First-principles data

- monoclinic NbTiO4 [Cm]: DFT (PBE) unit cell volume 311.0 Å³, number of formula units Z 4
- orthorhombic PdTaHf2Si4 [Pmm2]: DFT (PBEsol) unit cell volume 126.8 Å³, number of atoms in the cell 8
- orthorhombic GaCu3Ge [Pmmn]: r2SCAN meta-GGA unit cell volume (Z = 2) 137.6 Å³
- orthorhombic LiSb3O4Cl2 [Amm2]: HSE06 hybrid DFT unit cell volume (20 atoms) 330.5 Å³
- cubic SnCo [Pm-3m]: SevenNet-0 (machine-learned potential) unit cell volume 30.99 Å³, number of atoms in the cell 2
- orthorhombic GaAgSeS [I212121]: vdW-DF-cx unit cell volume (Z = 4) 373.4 Å³, volume per atom 23.34 Å³
- orthorhombic KAsH2 [Pmmn]: r2SCAN meta-GGA unit cell volume (Z = 2) 173.3 Å³
- tetragonal Ti36AlN40 [P4]: r2SCAN meta-GGA unit cell volume (Z = 1) 746.9 Å³, volume per atom 9.700 Å³
- tetragonal Pt4Zr3Sb4 [I-42m]: DFT (PBEsol) unit cell volume 500.6 Å³, number of formula units Z 2, volume per atom 22.75 Å³
- Sc2Tl [P63/mmc]: r2SCAN meta-GGA unit cell volume (6 atoms) 138.1 Å³
- tetragonal Sc8O8STe3 [P4/mmm]: DFT (PBEsol) unit cell volume (20 atoms) 306.9 Å³
- CdHgTe2 [P-4m2]: DFT (PBEsol) unit cell volume 136.8 Å³, number of formula units Z 1
- cubic Tc2Mo2Li3NaO12 [Pn-3]: r²SCAN+U unit cell volume 412.0 Å³, number of formula units Z 2
- body-centered cubic iridium: revTPSS unit cell volume 29.12 Å³, number of atoms in the cell 2, volume per atom 14.56 Å³
- MgZnO2 [P3m1]: r2SCAN meta-GGA unit cell volume 47.29 Å³, number of formula units Z 1
- RbHS [P21/m]: r²SCAN+D3(BJ)-ATM unit cell volume 155.2 Å³, number of atoms in the cell 6, volume per atom 25.87 Å³